Simulation summary

Within r2SCANh, W3MoSe2Te6 [P3m1] (+1.2% uniaxial strain along [1-100]) is found to have a theoretical bandgap energy of 0.57 eV.
Within HSE06+D3, monoclinic Cd5Zn(OH)S5Cl [P21/m] is found to have a theoretical bandgap energy of 2.42 eV.
Within PBE0, pyrochlore yttrium pyrogermanate is found to have a theoretical bandgap energy of 6.02 eV.
hexagonal PtAu5 [P-62m] (uniaxial [1-100] strain of -3%, laterally clamped) was studied in SOGGA, where its theoretical bandgap energy equals 0.00 eV.
tetragonal LaZnSbO [P4/nmm] was studied in GW (G₀W₀@HSE06), where its theoretical bandgap energy equals 0.89 eV.
Within HSE06, tetragonal Ba4PBiO [I4mm] is found to have a theoretical bandgap energy of 1.12 eV.
Within HSE06, monoclinic CuMn(SeO4)2 [C2/m] is found to have a theoretical bandgap energy of 3.07 eV.
Within HSE06+D3, triclinic HfZr2S5Te [P1] (P1 atomic arrangement with 56% mixed pairs) is found to have a theoretical bandgap energy of 1.37 eV.
tetragonal Zn3Se2Te [I-4m2] was studied in PBE0-1/3, where its theoretical bandgap energy equals 3.20 eV.
Within HSE06, Tl2SrPaBr8 [P2/m] is found to have a theoretical bandgap energy of 3.27 eV.
tetragonal Ba2CoNaN [P4/mmm] was studied in r2SCAN+rVV10, where its theoretical bandgap energy equals 0.00 eV.
MnNBr3 [C2/m] was studied in HSE06, where its theoretical bandgap energy equals 1.54 eV.
Within HSE06, ScGaAlN3 [Imm2] (-3% biaxial strain in the (001) plane) is found to have a theoretical bandgap energy of 2.63 eV.
The (11-20) surface of Y3ScC2Se2 [P3m1] (9.1 Å film) was studied in r2SCAN+D3(BJ)-ATM, where its theoretical bandgap energy equals 0.54 eV.
Within HSE06, triclinic C9H14EuN3O10S3 [P-1] is found to have a theoretical bandgap energy of 2.13 eV.
monoclinic C10H10FeN12O2 [P21/c] was studied in HSE06, where its theoretical bandgap energy equals 2.63 eV.
rhombohedral CaAl2As2 [R-3m] was studied in HSE06, where its theoretical bandgap energy equals 0.74 eV.
Within LDA, Ga2SSe2 [Imm2] (+2% biaxial strain in the (001) plane, other dimensions held) is found to have a theoretical bandgap energy of 1.07 eV.
rhombohedral Ba3Ir2O9 [R-3c] was studied in HSE06, where its theoretical bandgap energy equals 2.35 eV.
Within vdW-DF-cx, rhombohedral ZrNb2C2 [R-3m] is found to have a theoretical bandgap energy of 0.00 eV.
monoclinic CsMnInBr4 [P21/m] was studied in HSE06, where its theoretical bandgap energy equals 3.45 eV.
Within HISS+SOC, monoclinic Cu2HgGeS3Te [Cm] is found to have a theoretical bandgap energy of 1.27 eV.
Within r2SCAN, cubic CuBC4N4 (copper(I) tetracyanoborate) [P-43m] is found to have a theoretical bandgap energy of 3.46 eV.
Tl2PbThS4 [P2/m] was studied in HSE06, where its theoretical bandgap energy equals 1.80 eV.